Calculated properties

Calculations on EuGa2 [P6/mmm] with PBE yield a magnetic moment per formula unit of 6.97 μB.
With r2SCAN, we obtain for orthorhombic N$_7$Ti$_6$ [Cmmm] a magnetic moment per formula unit of 0.00 μB.